Simulation summary

BeGa2S4 in P-42m by HSEsol → unit cell volume (7 atoms) 129.6 Å³, volume per atom 18.52 Å³
Mg2Al3GaTe8 in C2 by r²SCAN → unit cell volume 919.9 Å³, number of formula units Z 2
InGa3S4 in P3m1 by LDA → cell volume 173.8 Å³, number of formula units Z 1
La2Pd3Si in Fmmm by r²SCAN → unit cell volume 1083 Å³, number of atoms in the cell 48
GaAlN2 in I-42d by r²SCAN → volume of the unit cell 174.2 Å³, number of formula units Z 4, volume per atom 10.89 Å³
cubic CaZrF6 by PBEsol → volume of the unit cell (Z = 4) 616.5 Å³, volume per atom 19.26 Å³
Sr3H4S5 in P-3m1 by r2SCAN+rVV10 → cell volume V 272.4 Å³, number of formula units Z 1
CaMn2P2 in I4/mmm by PBEsol → cell volume (Z = 2) 143.3 Å³, volume per atom 14.33 Å³
AlAs in Pbca by r²SCAN → cell volume V (Z = 16) 747.2 Å³, volume per atom 23.35 Å³
YNb5VSn6 in Cmm2 by PBEsol → cell volume V 534.8 Å³, number of formula units Z 2
LaAlSi in I41md by r²SCAN → unit cell volume 275.3 Å³, number of atoms in the cell 12, volume per atom 22.94 Å³
Al2Ni3In in R-3m by LDA → unit-cell volume (hexagonal axes, 18 atoms) 242.7 Å³
YbCl2 in Pbca by AM05 → volume of the conventional unit cell (Z = 8) 596.2 Å³, volume per atom 24.84 Å³
MgZnGeS4 in I-4 by PBEsol+D3(BJ) → unit-cell volume 283.9 Å³, number of formula units Z 2
Mg2Zn2SSe3 in R3m by PET-OMAD-S (machine-learned potential) → unit cell volume (hexagonal axes) 558.9 Å³, number of formula units Z 3
Fe2BiSbO8 in Immm by HSE06 → conventional cell volume 275.3 Å³, number of formula units Z 2
MoIr2Ge3 in Pmc21 by r²SCAN → cell volume V (Z = 2) 188.2 Å³
PdTl2Cl6 in Fm-3m by LDA → volume of the conventional unit cell (Z = 4) 831.5 Å³
NiSe in P42/mmc by PBEsol → unit-cell volume (Z = 2) 72.89 Å³
Zr3TiSb2P2 in P3m1 by r²SCAN → unit cell volume 163.8 Å³, number of formula units Z 1
Sb2FeAlO6 in C2/m by MACE-MPA-0 (machine-learned potential) → unit cell volume 245.4 Å³, number of formula units Z 2
Lu4ScCd5 in P4/mmm by r²SCAN → conventional cell volume (10 atoms) 238.3 Å³, volume per atom 23.83 Å³
LaLuS3 in Pnma by PBEsol → cell volume V 468.8 Å³, number of atoms in the cell 20, volume per atom 23.44 Å³
KBe2(BO3)F2 in R-3c by r2SCAN+rVV10 → conventional cell volume (hexagonal axes, Z = 6) 604.3 Å³